Computed values

compound  space group  method  result
Y3Au2Zn2Si4  Immm, orthorhombic  r2SCAN meta-GGA  worst-axis resistivity scaling figure of merit ρ_0 × λ 41.4 ×10⁻¹⁶ Ω m²
BaAg2VSeS3  P1, triclinic  r2SCAN meta-GGA  worst-axis resistivity scaling figure of merit ρ_0 × λ 501 ×10⁻¹⁶ Ω m²; transport spin polarization 19 %